Simulation summary

We ran r2SCAN+rVV10, harmonic, at constant volume on YTaGe (P4/nmm, #129) and found that its isochoric heat capacity at 298 K from r2SCAN harmonic lattice dynamics is 71.1 J/(mol K).

When HgSnBi2 (P4/mmm, #123) is calculated with r2SCAN+rVV10, the convex hull distance ΔE_hull is 180 meV/atom, the cohesive energy of the solid is 2.15 eV/atom, the density of states at the Fermi energy is 0.59 per eV per atom, the Sommerfeld constant without mass enhancement is 5.56 mJ/(mol K²), the D_calc is 10.87 g/cm^3 and the E_form (SOC) is 0.167 eV/atom.

We ran DFT (PBEsol) on TiNiGe (Pnma, #62) and found that its wavenumber of the lowest-lying optical phonon at the Brillouin zone centre (negative if imaginary) is 111.4 cm^-1, its orientation-averaged linear thermal expansion coefficient αL(300 K) is 9.011 10⁻⁶/K, its Gruneisen gamma at 300 K is 1.683, its isobaric heat capacity Cp at T = 300 K is 68.91 J/(mol K) and its entropy at 298.15 K is 79.71 J/(mol K).

We ran r2SCAN meta-GGA on NdScGe (I4/mmm, #139) and found that its CV,m at 50 K is 27.3 J/(mol K), its CV,m at 100 K is 54.3 J/(mol K), its CV,m at 200 K is 68.4 J/(mol K), its CV,m at 298 K is 72.0 J/(mol K), its CV,m at 600 K is 74.1 J/(mol K) and its CV,m at 1000 K is 74.7 J/(mol K).